* orthorhombic LaYPdPt [No. 38]: r²SCAN average volume per atom 23.8 A^3/atom
* tetragonal ordered Cd0.5Hg0.5SnS2 [No. 121]: r²SCAN formation enthalpy -0.26 eV atom⁻¹
* tetragonal K2CrH5 [No. 123]: r²SCAN formation enthalpy -0.26 eV atom⁻¹
* monoclinic HfZrTiNi3PdAs4 [No. 6]: r²SCAN EFG V_zz (Hf) -9.01 ×10²¹ V/m², EFG asymmetry parameter η at the Hf site 0.25, size of the Hf NMR quadrupolar coupling C_Q 734 MHz, highest Hf NQR frequency 156 MHz, EFG V_zz (Zr) 5.32 ×10²¹ V/m², EFG asymmetry parameter η at the Zr site 0.97
* rhombohedral ScZrMnNi3 [No. 160]: r²SCAN Sc atomic magnetic moment μ(Sc) -0.28 μB, Zr atomic magnetic moment μ(Zr) -0.37 μB, Mn atomic magnetic moment μ(Mn) 3.14 μB, Ni atomic magnetic moment μ(Ni) 0.36 μB
* VInF3 [Pm-3m], -3% biaxial strain in the (111) plane: PBE0 Γ-point frequency of the computational cell's topmost phonon branch 505.0 cm⁻¹, maximum spin magnetic moment on a single atom 2.432 μB, energy relative to the unstrained structure 7.582 meV atom⁻¹, mean biaxial stress (tension positive) -2.766 GPa
* monoclinic MgAlO(AsO4) [No. 15]: r²SCAN size of the Al NMR quadrupolar coupling C_Q 21.1 MHz, highest Al NQR frequency 6.27 MHz, EFG V_zz (As) 2.08 ×10²¹ V/m², EFG asymmetry parameter η at the As site 0.88, size of the As NMR quadrupolar coupling C_Q 15.7 MHz, highest As NQR frequency 8.79 MHz
* tetragonal LuRh2PtB [No. 123]: PET-OMat-S (machine-learned potential) lowest zone-centre optic mode frequency (negative when imaginary) 85.83 cm⁻¹
* hexagonal YFe [No. 194]: r2SCAN+rVV10 logarithmic volume derivative of the magnetic moment 0.73, bulk modulus B 58.5 GPa
* tetragonal Pt5Ni4Co [No. 123], +5.4% shear, axes [110] and [001]: optB88-vdW electronic DOS in a window of about ±0.2 eV centered on the Fermi energy 1.450 states/eV per atom, spin polarisation near the Fermi level -42.61 %, maximum spin magnetic moment on a single atom 1.798 μB
* orthorhombic SrLaAgSe2S [No. 63], cadmium-for-silver substitution (Cd_Ag), under the most favorable growth conditions for the defect: r2SCAN+rVV10 with HSE06 band edges (remark: further charges may be stable) energy of defect formation with the Fermi level at the gap centre 0.87 eV
* amorphous Zr0.8Hf0.2O2–GaN interface: r2SCAN with hybrid band edges (remark: a learned potential made the glass) hole tunneling barrier 1.147 eV
* orthorhombic Cs2Se3(110) deposited on cubic Ge(111): r2SCAN+rVV10 with HSE06 band edges valence band step from Ge to Cs2Se3 -1.24 eV, conduction band step from Ge to Cs2Se3 -0.278 eV
* tetragonal HoBi2O4Cl [No. 123]: r²SCAN ε(0) 23.7
* tetragonal Mn9Cu3Ga4 [No. 123]: r²SCAN B_0 100 GPa
* orthorhombic MoRh2B4 [No. 71]: r²SCAN plasma energy 4.48 eV, rms electron group velocity at E_F 5.32 ×10⁵ m/s, ρ·λ 14.0 ×10⁻¹⁶ Ω m², minimum plasma frequency 3.59 eV, maximum plasma frequency 5.22 eV, resistivity × MFP along the best axis 10.7 ×10⁻¹⁶ Ω m²
* Al-terminated V2AlC(0001) with a Cd(0001) overlayer: r2SCAN+rVV10 reversible work per unit area to separate the interface into two free surfaces 1.36 J/m2, metal–substrate work of adhesion W_a (not exceeding 2σ_metal) 0.92 J/m2, wetting angle 0 °, interlayer distance at the interface 2.86 angstrom
* hexagonal LaCu2(10-11) on hexagonal Ru(10-10): r2SCAN+rVV10 work per unit area to separate the interface into two free surfaces 3.68 J/m2, shortest interfacial contact distance 2.45 angstrom, Φ(LaCu2) − Φ(Ru) -1.63 eV
* rhombohedral K4CuCl5 [No. 160]: r²SCAN electron effective mass m* 0.66 m₀
* SnO monolayer supported on Rh(110): r2SCAN+rVV10 unrelaxed W_sep 2.317 J/m2, equilibrium interlayer distance d_eq 1.801 angstrom, WF of the contact 4.545 eV
* half-Heusler TbNiSb [No. 216], 121Sb Mössbauer spectrum: r²SCAN δ(Sb) relative to InSb 2.08 mm/s, Sb Mössbauer quadrupole coupling constant e²qQ 0.00 mm/s
* monoclinic Ca3N4 [No. 12]: r²SCAN Ca 3d partial density of states at the Fermi level per eV per Ca atom 0.083, N 2p partial density of states at the Fermi level per eV per N atom 0.37
* CrNi6Sn [P4/mmm]: r²SCAN average volume per atom 11.7 A^3/atom
* trigonal RbPdInCl6 [No. 149]: r2SCAN+rVV10 separation of the two highest valence bands in the VBM spin channel 0.00 eV
* monoclinic Ca2Ir2Ge(001) [No. 15], outermost layer Ge, subsurface Ca and, on the other side, outermost layer Ca, subsurface Ir: r²SCAN mean specific surface energy 1.33 J/m2, mean direction-averaged surface stress (tensile positive) 1.9 N/m
* GdAsO4 [I41/amd], +2.25% shear strain between [110] and [001]: r²SCAN lowest zone-centre optic mode frequency (negative when imaginary) 88.06 cm⁻¹
* tetragonal Ce2O2Te (cerium oxytelluride) [No. 139]: r²SCAN effective valence band density of states (300 K) 1.2e+20 per cm³, separation of the two highest valence bands in the VBM spin channel 0.22 eV, energy offset to the valence-band maximum of the other spin channel 1.51 eV
* β-potassium tetrahydridoborate: PET-OMat (a learned potential that was trained on PBE), at its own relaxed structure and not DFT's formation enthalpy -0.39 eV atom⁻¹; vs expt.: KBH4 (Fm-3m): formation enthalpy -227.4 kJ/mol, or -0.3928 eV/atom (298 K)
* triclinic C9H9NO2 [No. 2]: HSE06 calculated E_g 4.03 eV
* orthorhombic Zr4AgAu3Zn4 [No. 44]: SevenNet-0 (machine-learned potential) average volume per atom 18.4 A^3/atom
* hexagonal Sc6VBi2 [No. 189]: r²SCAN absolute local spin moment on V including SOC 2.12 μB, total spin magnetic moment with spin-orbit coupling 0.05 μB per formula unit
* tetragonal Zr2CoH5 [No. 130]: r²SCAN unscreened Drude ħω_p 2.84 eV, minimum unscreened plasma energy over polarizations 2.67 eV, lowest plasmon energy 19.47 eV, solar absorptance of an opaque sample 49 %, visible light transmittance of a 10 nm film 25 %, spectral width of the hyperbolic regime 0.00 eV